compound  space group  theory  remark  B/G ratio  longitudinal sound velocity [km s⁻¹]  S-wave velocity V$_{S}$ [km s⁻¹]  Debye-averaged speed of sound [km s⁻¹]  Debye temperature [K]  κ$_{L}$,min [W/(m·K)]
MgRuRh6  P4/mmm, No. 123  DFT-r2SCAN  metallic, and in good metals electrons carry most of the heat  1.76  6.14  3.49  3.88  480  1.3
Fr$_{2}$TeBr$_{4}$Cl$_{2}$  I4/mmm, No. 139  r2SCAN+rVV10  -  1.79  2.25  1.27  1.41  128  0.25
BiSiSe$_{3}$  R-3, No. 148  r2SCAN+rVV10  -  1.91  2.86  1.59  1.77  175  0.37
Zr6MnSi2  P-62m  DFT-r2SCAN  metallic, and in good metals electrons carry most of the heat  2.01  5.47  3.00  3.34  368  0.87
CrFe$_{3}$P$_{4}$  Pm, No. 6  DFT-r2SCAN  metallic, and in good metals electrons carry most of the heat  1.22  7.42  4.64  5.12  671  1.8
Ba2BiF8  Imm2  DFT-r2SCAN  -  2.25  3.73  1.97  2.20  264  0.69
La$_{5}$Co$_{2}$Ge  I4/mcm, No. 140  DFT-r2SCAN  metallic, and in good metals electrons carry most of the heat  3.91  2.98  1.30  1.47  147  0.35
ErGa  Cmcm  DFT-r2SCAN  metallic, and in good metals electrons carry most of the heat  1.50  4.10  2.43  2.70  283  0.62
BaSrTe2  P4/mmm  r2SCAN+rVV10  -  1.67  3.53  2.04  2.26  196  0.36
Pt$_{8}$Ga$_{2}$As  P4/mmm, No. 123  DFT-r2SCAN  metallic, and in good metals electrons carry most of the heat  2.99  4.33  2.08  2.34  280  0.76
Ba4SrS5  Immm  r2SCAN+rVV10  -  1.71  4.50  2.58  2.86  270  0.54
Ba$_{5}$CaTe$_{6}$  C2/m, No. 12  r2SCAN+rVV10  -  1.73  3.44  1.96  2.18  188  0.34
Nb$_{12}$MoO$_{33}$  P1, No. 1  DFT-r2SCAN  -  2.49  7.59  3.88  4.35  539  1.5
Zr3Zn2Ga  Cmmm  DFT-r2SCAN  metallic, and in good metals electrons carry most of the heat  3.61  4.63  2.08  2.35  265  0.70
Y$_{6}$Ag$_{2}$N  P2$_{1}$/c, No. 14  DFT-r2SCAN  metallic, and in good metals electrons carry most of the heat  2.18  4.29  2.29  2.56  260  0.58
ZrPd5Al4  P4/mmm  DFT-r2SCAN  metallic, and in good metals electrons carry most of the heat  3.04  5.41  2.59  2.91  351  0.97